Computed values

Within r2SCAN+rVV10, K2Na3TlCl6 [C2/m] is found to have a Na–Cl nearest-neighbor distance of 2.80 Å, a K–Cl nearest-neighbor distance of 3.08 Å and a Tl–Cl nearest-neighbor distance of 3.12 Å.

Within r2SCAN meta-GGA, Pb2TiO(AsO4)2 [P2_1/c] is found to have an As–O nearest-neighbor distance of 1.66 Å, a Ti–O nearest-neighbor distance of 1.75 Å and a Pb–O nearest-neighbor distance of 2.43 Å.

Cs2U2O7 [C2/m] was studied in r2SCAN meta-GGA, where its U–O nearest-neighbor distance equals 1.85 Å and its Cs–O nearest-neighbor distance equals 2.95 Å.

Within r2SCAN+rVV10, K4CuAuSb2 [C2/m] is found to have a Cu–Sb nearest-neighbor distance of 2.50 Å, an Au–Sb nearest-neighbor distance of 2.66 Å and a K–Sb nearest-neighbor distance of 3.53 Å.

Within r2SCAN+U, YMg30VO32 [P4/mmm] is found to have a Mg–O nearest-neighbor distance of 2.05 Å, a V–O nearest-neighbor distance of 2.16 Å and an Y–O nearest-neighbor distance of 2.21 Å.

ScHfNb [P4/nmm] was studied in r2SCAN meta-GGA, where its shortest Nb–Nb distance equals 2.81 Å, its Hf–Nb nearest-neighbor distance equals 2.96 Å and its Sc–Hf nearest-neighbor distance equals 3.20 Å.

Within r2SCAN meta-GGA, TaPt8 [I4/mmm] is found to have a shortest Pt–Pt distance of 2.73 Å and a Ta–Pt nearest-neighbor distance of 2.75 Å.

Ca2Ir2Sb [C2/c] was studied in r2SCAN meta-GGA, where its shortest Ir–Ir distance equals 2.52 Å, its Ir–Sb nearest-neighbor distance equals 2.65 Å and its Ca–Ir nearest-neighbor distance equals 3.07 Å.

Within r2SCAN meta-GGA, Ta2MoPd [P4/mmm] is found to have a Ta–Mo nearest-neighbor distance of 2.75 Å and a Ta–Pd nearest-neighbor distance of 2.82 Å.

CaPdZn2Si [Imm2] was studied in r2SCAN meta-GGA, where its Pd–Si nearest-neighbor distance equals 2.42 Å, its Zn–Si nearest-neighbor distance equals 2.43 Å and its Ca–Zn nearest-neighbor distance equals 3.18 Å.

K2NaPaSe4 [P2/m] was studied in r2SCAN+rVV10, where its Pa–Se nearest-neighbor distance equals 2.69 Å, its Na–Se nearest-neighbor distance equals 2.96 Å and its K–Se nearest-neighbor distance equals 3.19 Å.

Within r2SCAN+rVV10, Tl4Pm3HoS8 [R-3m] is found to have a Ho–S nearest-neighbor distance of 2.75 Å, a Pm–S nearest-neighbor distance of 2.81 Å and a Tl–S nearest-neighbor distance of 3.21 Å.

chromium diantimonide [C2/c] was studied in r2SCAN meta-GGA, where its Cr–Sb nearest-neighbor distance equals 2.75 Å.

Dy3Cu4Ge4 [Immm] was studied in r2SCAN meta-GGA, where its Cu–Ge nearest-neighbor distance equals 2.47 Å and its Dy–Ge nearest-neighbor distance equals 2.92 Å.

Within r2SCAN+rVV10, NpGeBr6 [C2/m] is found to have a Np–Br nearest-neighbor distance of 2.75 Å and a Ge–Br nearest-neighbor distance of 2.78 Å.

C18H28CuF2N4O6 [P-1] was studied in r2SCAN+rVV10, where its H–O nearest-neighbor distance equals 0.98 Å, its N–H nearest-neighbor distance equals 1.02 Å, its H–C nearest-neighbor distance equals 1.08 Å, its C–O nearest-neighbor distance equals 1.26 Å, its C–F nearest-neighbor distance equals 1.35 Å and its shortest C–C distance equals 1.38 Å.

Within r2SCAN+rVV10, La8ZnBi5 [I-4] is found to have a La–Zn nearest-neighbor distance of 3.11 Å and a La–Bi nearest-neighbor distance of 3.24 Å.

Within r2SCAN meta-GGA, CaYCo4Ge4 [P4/mmm] is found to have a Co–Ge nearest-neighbor distance of 2.32 Å, an Y–Ge nearest-neighbor distance of 3.08 Å and a Ca–Ge nearest-neighbor distance of 3.10 Å.

NiRhZn [P-3m1] was studied in r2SCAN meta-GGA, where its Rh–Zn nearest-neighbor distance equals 2.51 Å, its shortest Ni–Ni distance equals 2.53 Å and its Ni–Zn nearest-neighbor distance equals 2.53 Å.

Within r2SCAN+U, Ca2Co3O8 [P6_3mc] is found to have a Co–O nearest-neighbor distance of 1.83 Å and a Ca–O nearest-neighbor distance of 2.13 Å.

AuCr4Se8 [F-43m] was studied in r2SCAN meta-GGA, where its Cr–Se nearest-neighbor distance equals 2.48 Å and its Au–Se nearest-neighbor distance equals 2.50 Å.

Within r2SCAN meta-GGA, Hg3HfSe2F6 [P-3m1] is found to have a Hf–F nearest-neighbor distance of 2.01 Å and a Hg–Se nearest-neighbor distance of 2.50 Å.

A15 V3Au [Pm-3n] was studied in r2SCAN meta-GGA, where its shortest V–V distance equals 2.44 Å and its V–Au nearest-neighbor distance equals 2.73 Å.

Y2NiZn [P21/m] was studied in r2SCAN meta-GGA, where its Ni–Zn nearest-neighbor distance equals 2.68 Å, its Y–Ni nearest-neighbor distance equals 2.75 Å and its Y–Zn nearest-neighbor distance equals 2.89 Å.